DFT results

InZrSe (space group No. 129)
functional: LDA
E$_{form}$: -0.9 eV per atom

VAu3 (space group I4/mmm)
functional: PBEsol
remark: not the ground state
min. optical phonon freq. at Γ (imag. as negative): 93.00 cm-1

rutile SnO2 (space group P42/mnm)
functional: r2SCAN
lattice contribution to the thermal conductivity at 300 K, maximized over direction (Boltzmann equation, r2SCAN functional): 59.92 W m⁻¹ K⁻¹
lattice thermal conductivity enhancement on isotopic purification at 300 K (r2SCAN): 5.7 %

SnCuLaSeS$_{2}$ (space group No. 63)
functional: HSE06
calculated E$_{g}$ (direct): 2.17 eV
calculated band-gap energy (incl. SOC): 1.96 eV
calculated smallest same-k valence-to-conduction gap with SOC: 2.13 eV

W$_{4}$InSe$_{8}$ (space group No. 216)
functional: r2SCAN
mean energy of the filled selenium 4p states measured from the valence band edge: -3.74 eV

Na$_{4}$OI$_{2}$ (space group No. 139)
functional: r2SCAN
shear modulus of elasticity: 14.4 GPa
E-modulus: 35.9 GPa
Poisson ratio: 0.25
ρ: 3.50 g/cm3
bulk modulus: 23.5 GPa
universal anisotropy index (5G_V/G$_{R}$ + K$_{V}$/K$_{R}$ − 6): 0.24
experiment: bulk modulus = 52 GPa (tetragonal)

AlInPd$_{2}$(110) slab (space group No. 123), film thickness 17.3 Å
functional: MVS
E$_{vac}$ − E$_{F}$: 4.6 eV

CaTa2O6 (space group P-31m)
functional: r2SCANh
E$_{form}$: -3.3 eV per atom

Ti$_{3}$GeC (space group No. 62)
functional: r2SCAN
CIELAB lightness: 74
CIELAB a*: 1
CIELAB b*: 1
chroma C*: 2

K3GdAs2S8 (space group C2/c)
functional: r2SCAN+rVV10
magnetic moment: 0.5 μB per atom

Al$_{3}$AsSb$_{2}$ (space group No. 44)
functional: PET-OMat-S (machine-learned potential)
min. optical phonon freq. at Γ (imag. as negative): 65.47 cm-1
isotropic average of the lattice thermal conductivity tensor at 300 K: 31.35 W m⁻¹ K⁻¹
Tr(κ$_{L}$)/3 at 300 K with zero isotopic mass variance: 31.92 W m⁻¹ K⁻¹

Cr$_{3}$Ag$_{8}$O$_{12}$I$_{2}$ (space group No. 176)
functional: r2SCAN shifted to the HSE06 gap
static index of refraction (electronic only): 2.48
optical dielectric constant: 6.17
index of refraction at 589 nm: 2.74
birefringence Δn at long wavelengths: 0.053
Δn at 589 nm: 0.065
threshold energy for direct absorption of 1 per micrometer: 2.61 eV